First-principles data

compound  symmetry  method  result
Lu2Ni2In  Cmmm  r2SCAN meta-GGA  unscreened plasma energy of free electrons 4.77 eV; least unscreened plasma energy over polarisations 2.90 eV; lowest plasmon 12.83 eV; plasmonic quality −ε1/ε2 at 633 nm 0.39; sunlight absorbed by an opaque piece 39 %; daylight through a 10 nm film 31 %
IrSnAs  P21/c  r2SCAN meta-GGA  unscreened plasma energy of free electrons 3.36 eV; least unscreened plasma energy over polarisations 2.56 eV; lowest plasmon 18.27 eV; sunlight absorbed by an opaque piece 50 %; daylight through a 10 nm film 37 %; width of hyperbolic range 0.00 eV
Sc8Ti  I4/mmm  r2SCAN meta-GGA  unscreened plasma energy of free electrons 2.06 eV; least unscreened plasma energy over polarisations 2.00 eV; lowest plasmon 7.04 eV; plasmonic quality −ε1/ε2 at 633 nm 0.15; sunlight absorbed by an opaque piece 46 %; daylight through a 10 nm film 35 %
Zr8ON2  C2/m  r2SCAN meta-GGA  unscreened plasma energy of free electrons 2.46 eV; least unscreened plasma energy over polarisations 2.30 eV; lowest plasmon 16.50 eV; sunlight absorbed by an opaque piece 46 %; daylight through a 10 nm film 24 %; width of hyperbolic range 0.00 eV
Sr2RhPtN  P4/mmm  r2SCAN meta-GGA  unscreened plasma energy of free electrons 2.44 eV; least unscreened plasma energy over polarisations 1.53 eV; lowest plasmon 10.52 eV; sunlight absorbed by an opaque piece 47 %; daylight through a 10 nm film 32 %; width of hyperbolic range 0.16 eV
Ba2Au6SnSb  C2/m  r2SCAN meta-GGA  unscreened plasma energy of free electrons 4.26 eV; least unscreened plasma energy over polarisations 2.90 eV; lowest plasmon 9.43 eV; plasmonic quality −ε1/ε2 at 633 nm 0.54; sunlight absorbed by an opaque piece 36 %; daylight through a 10 nm film 36 %
CaCoB4  Pbam  r2SCAN meta-GGA  unscreened plasma energy of free electrons 1.90 eV; least unscreened plasma energy over polarisations 1.62 eV; lowest plasmon 20.00 eV; sunlight absorbed by an opaque piece 56 %; daylight through a 10 nm film 26 %; width of hyperbolic range 0.00 eV
Ni7AlP2  I4/mmm  r2SCAN meta-GGA  unscreened plasma energy of free electrons 4.10 eV; least unscreened plasma energy over polarisations 3.84 eV; lowest plasmon 20.99 eV; plasmonic quality −ε1/ε2 at 633 nm 0.38; sunlight absorbed by an opaque piece 38 %; daylight through a 10 nm film 26 %
La2Rh4Ga3Ge  P-4m2  r2SCAN meta-GGA  unscreened plasma energy of free electrons 3.57 eV; least unscreened plasma energy over polarisations 2.33 eV; lowest plasmon 12.80 eV; plasmonic quality −ε1/ε2 at 633 nm 0.04; sunlight absorbed by an opaque piece 41 %; daylight through a 10 nm film 26 %
CaMg2Al  Cmcm  r2SCAN meta-GGA  unscreened plasma energy of free electrons 4.18 eV; least unscreened plasma energy over polarisations 3.92 eV; lowest plasmon 11.22 eV; plasmonic quality −ε1/ε2 at 633 nm 0.67; sunlight absorbed by an opaque piece 32 %; daylight through a 10 nm film 20 %
CaLa2InC  P4/mmm  r2SCAN meta-GGA  unscreened plasma energy of free electrons 3.19 eV; least unscreened plasma energy over polarisations 3.06 eV; lowest plasmon 11.52 eV; sunlight absorbed by an opaque piece 52 %; daylight through a 10 nm film 29 %; width of hyperbolic range 0.00 eV
Mg2Pd4InSn  R-3m  r2SCAN meta-GGA  unscreened plasma energy of free electrons 6.79 eV; least unscreened plasma energy over polarisations 6.12 eV; lowest plasmon 11.97 eV; plasmonic quality −ε1/ε2 at 633 nm 2.4; sunlight absorbed by an opaque piece 26 %; daylight through a 10 nm film 68 %
ZrRu3Ga2  P-3m1  r2SCAN meta-GGA  unscreened plasma energy of free electrons 4.26 eV; least unscreened plasma energy over polarisations 3.75 eV; lowest plasmon 20.85 eV; sunlight absorbed by an opaque piece 49 %; daylight through a 10 nm film 25 %; width of hyperbolic range 0.00 eV
Sc4Ru3Ir  I4/mmm  r2SCAN meta-GGA  unscreened plasma energy of free electrons 6.93 eV; least unscreened plasma energy over polarisations 6.72 eV; lowest plasmon 11.45 eV; sunlight absorbed by an opaque piece 40 %; daylight through a 10 nm film 34 %; width of hyperbolic range 0.00 eV
W7Mo5  C2/m  r2SCAN meta-GGA  unscreened plasma energy of free electrons 7.36 eV; lowest plasmon 10.67 eV; sunlight absorbed by an opaque piece 37 %; daylight through a 10 nm film 16 %; width of hyperbolic range 0.00 eV; mean interband ε2 from 800 to 2500 nm 21
PdCu4Ge  C2/m  r2SCAN meta-GGA  unscreened plasma energy of free electrons 6.45 eV; least unscreened plasma energy over polarisations 5.93 eV; lowest plasmon 16.01 eV; plasmonic quality −ε1/ε2 at 633 nm 0.83; sunlight absorbed by an opaque piece 29 %; daylight through a 10 nm film 33 %